Calculated properties

## hexagonal Y₃LiNiCuAl₃ (P6̄, #174)
PET-OMat-S (machine-learned potential) results
cell volume V: 175.6 Å³
number of atoms in the cell: 9
volume per atom: 19.51 Å³

## monoclinic PtPdGeSi (Pm, #6)
DFT-PBEsol results
cell volume V: 123.1 Å³
number of atoms in the cell: 8